Task: estimate the r2SCAN meta-GGA result for tetragonal La2Pd4CuSb3 in P-4m2, tetragonal.
Answer: average Bader volume of La 22.9 Å³, average Bader volume of Pd 20.9 Å³, average Bader volume of Cu 15.6 Å³ and average Bader volume of Sb 23.9 Å³

Task: estimate the r2SCAN meta-GGA result for tetragonal TiTaPd4 in P4/mmm, tetragonal.
Answer: average Bader volume of Ti 9.8 Å³, average Bader volume of Ta 12.9 Å³ and average Bader volume of Pd 17.6 Å³

Q: What does r2SCAN meta-GGA give for tetragonal TaPd12Sn3 in P4/mmm, tetragonal?
A: The average Bader volume of Ta is 12.8 Å³, the average Bader volume of Pd is 16.1 Å³ and the average Bader volume of Sn is 15.7 Å³.

Q: What does r2SCAN meta-GGA give for rhombohedral CoAuTe2 in R-3m, rhombohedral?
A: The average Bader volume of Co is 12.1 Å³, the average Bader volume of Au is 31.6 Å³ and the average Bader volume of Te is 27.1 Å³.

Q: What does r2SCAN meta-GGA give for W2Si in Fddd?
A: The average Bader volume of W is 15.4 Å³ and the average Bader volume of Si is 12.5 Å³.

Q: What does r2SCAN+rVV10 give for monoclinic PtBr2Cl6 in C2/c, monoclinic?
A: The average Bader volume of Pt is 15.0 Å³, the average Bader volume of Br is 29.6 Å³ and the average Bader volume of Cl is 27.2 Å³.

Task: estimate the r2SCAN meta-GGA result for cubic Mn3GeN in Pm-3m, cubic.
Answer: average Bader volume of Mn 11.0 Å³, average Bader volume of Ge 21.1 Å³ and average Bader volume of N 9.9 Å³

Task: estimate the r2SCAN meta-GGA result for LaMgGa3 in Cmcm.
Answer: average Bader volume of La 23.6 Å³, average Bader volume of Mg 8.3 Å³ and average Bader volume of Ga 26.9 Å³

Task: estimate the r2SCAN meta-GGA result for rhombohedral Zr3MoAl8 in R3m, rhombohedral.
Answer: average Bader volume of Zr 16.5 Å³, average Bader volume of Mo 21.9 Å³ and average Bader volume of Al 16.3 Å³

Q: What does r2SCAN+rVV10 give for triclinic C27H20Br2O3 in P1, triclinic?
A: The average Bader volume of C is 9.7 Å³, the average Bader volume of H is 6.4 Å³, the average Bader volume of O is 18.6 Å³ and the average Bader volume of Br is 36.5 Å³.

Task: estimate the r2SCAN meta-GGA result for monoclinic Pd8ZnIn2 in C2/m, monoclinic.
Answer: average Bader volume of Pd 16.4 Å³, average Bader volume of Zn 11.7 Å³ and average Bader volume of In 14.8 Å³

Task: estimate the r2SCAN meta-GGA result for rhombohedral Sc4Ru3Pt in R-3m, rhombohedral.
Answer: average Bader volume of Sc 9.9 Å³, average Bader volume of Ru 22.4 Å³ and average Bader volume of Pt 25.0 Å³

Q: What does r2SCAN meta-GGA give for tetragonal PdZn2Al in P4/mmm, tetragonal?
A: The average Bader volume of Pd is 20.1 Å³, the average Bader volume of Zn is 13.6 Å³ and the average Bader volume of Al is 9.0 Å³.

Q: What does r2SCAN meta-GGA give for ScIrIn2 in Cmcm?
A: The average Bader volume of Sc is 12.2 Å³, the average Bader volume of Ir is 26.1 Å³ and the average Bader volume of In is 21.8 Å³.

Task: estimate the r2SCAN meta-GGA result for tetragonal V5GeSi2 in I4/mcm, tetragonal.
Answer: average Bader volume of V 11.1 Å³, average Bader volume of Ge 18.6 Å³ and average Bader volume of Si 15.9 Å³

Q: What does r2SCAN meta-GGA give for hexagonal GdCuPb in P6_3mc, hexagonal?
A: The average Bader volume of Gd is 19.0 Å³, the average Bader volume of Cu is 18.6 Å³ and the average Bader volume of Pb is 30.9 Å³.

Q: What does r2SCAN meta-GGA give for orthorhombic NbCoIr2 in Amm2, orthorhombic?
A: The average Bader volume of Nb is 11.6 Å³, the average Bader volume of Co is 11.3 Å³ and the average Bader volume of Ir is 16.8 Å³.

Q: What does r2SCAN meta-GGA give for monoclinic Y10Ge3Se7 in C2/m, monoclinic?
A: The average Bader volume of Y is 16.1 Å³, the average Bader volume of Ge is 34.8 Å³ and the average Bader volume of Se is 32.1 Å³.

Task: estimate the r2SCAN meta-GGA result for monoclinic ZrAs2O7 (zirconium pyroarsenate) in C2/c, monoclinic.
Answer: average Bader volume of Zr 10.1 Å³, average Bader volume of As 7.6 Å³ and average Bader volume of O 16.7 Å³

Q: What does r2SCAN meta-GGA give for orthorhombic Hf2ZrNiRh2Al3 in Amm2, orthorhombic?
A: The average Bader volume of Hf is 13.9 Å³, the average Bader volume of Zr is 13.9 Å³, the average Bader volume of Ni is 24.6 Å³, the average Bader volume of Rh is 25.7 Å³ and the average Bader volume of Al is 10.2 Å³.

Task: estimate the r2SCAN meta-GGA result for rhombohedral CaScIn4O8 in R3m, rhombohedral.
Answer: average Bader volume of Ca 13.5 Å³, average Bader volume of Sc 8.6 Å³, average Bader volume of In 13.9 Å³ and average Bader volume of O 14.9 Å³

Task: estimate the r2SCAN meta-GGA result for chekhovichite (Bi2Te2O5(TeO3)2).
Answer: average Bader volume of Bi 18.2 Å³, average Bader volume of Te 17.7 Å³ and average Bader volume of O 14.4 Å³

Q: What does r2SCAN meta-GGA give for monoclinic La2PtGe6 in C2/m, monoclinic?
A: The average Bader volume of La is 21.9 Å³, the average Bader volume of Pt is 23.1 Å³ and the average Bader volume of Ge is 21.4 Å³.

Q: What does r2SCAN meta-GGA give for tetragonal Ca2Rh5AgSi2 in P4/mbm, tetragonal?
A: The average Bader volume of Ca is 12.2 Å³, the average Bader volume of Rh is 20.2 Å³, the average Bader volume of Ag is 18.2 Å³ and the average Bader volume of Si is 10.1 Å³.

Task: estimate the r2SCAN+rVV10 result for tetragonal CsRb2I2Br in I4/mmm, tetragonal.
Answer: average Bader volume of Cs 41.3 Å³, average Bader volume of Rb 30.8 Å³, average Bader volume of I 63.3 Å³ and average Bader volume of Br 50.4 Å³

Q: What does r2SCAN meta-GGA give for orthorhombic ZnSbF7 in Imma, orthorhombic?
A: The average Bader volume of Zn is 8.8 Å³, the average Bader volume of Sb is 8.2 Å³ and the average Bader volume of F is 15.7 Å³.

Task: estimate the r2SCAN+rVV10 result for monoclinic La6PSe2S3 in C2/m, monoclinic.
Answer: average Bader volume of La 22.8 Å³, average Bader volume of P 31.8 Å³, average Bader volume of Se 32.3 Å³ and average Bader volume of S 28.5 Å³

Task: estimate the r2SCAN meta-GGA result for rhombohedral Ba4SrSn5O15 in R-3m, rhombohedral.
Answer: average Bader volume of Ba 21.5 Å³, average Bader volume of Sr 17.0 Å³, average Bader volume of Sn 9.4 Å³ and average Bader volume of O 13.2 Å³

Task: estimate the r2SCAN meta-GGA result for orthorhombic Mg2CoRuP2 in Ibam, orthorhombic.
Answer: average Bader volume of Mg 6.0 Å³, average Bader volume of Co 12.1 Å³, average Bader volume of Ru 17.3 Å³ and average Bader volume of P 23.5 Å³

Task: estimate the r2SCAN meta-GGA result for A15 Zr3Au in Pm-3n.
Answer: average Bader volume of Zr 17.9 Å³ and average Bader volume of Au 29.8 Å³

Task: estimate the r2SCAN+rVV10 result for hexagonal La6NiTe2 in P-62m, hexagonal.
Answer: average Bader volume of La 28.7 Å³, average Bader volume of Ni 25.7 Å³ and average Bader volume of Te 37.0 Å³

Q: What does r2SCAN+rVV10 give for monoclinic Li(NH3)At in P2_1, monoclinic?
A: The average Bader volume of Li is 4.0 Å³, the average Bader volume of N is 19.8 Å³, the average Bader volume of H is 4.5 Å³ and the average Bader volume of At is 63.5 Å³.